| Crystal | Space group | Method | Result |
|---|---|---|---|
| TaTiC$_2$ | R$\bar{3}$m | PET-OMat-S (machine-learned potential) | conventional cell volume (hexagonal axes) 257.9 Å³; number of atoms in the cell 24; volume per atom 10.74 Å³ |
| GaBiSe$_2$Te | R3m | PBE+D3(BJ) | conventional cell volume (hexagonal axes) 398.4 Å³; number of atoms in the cell 15 |